1. Cs3Pu3SbS8 (space group R-3m): r2SCAN+rVV10 mean Bader basin volume (Cs) 37.2 Å³, mean Bader basin volume (Pu) 20.2 Å³, mean Bader basin volume (Sb) 20.3 Å³, mean Bader basin volume (S) 32.1 Å³